DFT (r2SCAN) run on Sc2WO6 (P4_2/mnm) finished: max. phonon frequency = 863 cm^-1, phonon band centre = 377 cm^-1, Debye characteristic temperature from the first moment of the phonon spectrum = 724 K, width of the largest phonon bandgap = 46 cm^-1, ZPVE = 70.2 meV/atom, specific heat capacity at constant volume cV (T = 298 K) = 0.455 J/(g K)
DFT (r2SCAN) run on MgHgS2 (Cm) finished: max. phonon frequency = 380 cm^-1, highest LO phonon frequency at Γ = 380 cm^-1, phonon band centre = 195 cm^-1, Debye characteristic temperature from the first moment of the phonon spectrum = 374 K, width of the largest phonon bandgap = 19 cm^-1, ZPVE = 36.3 meV/atom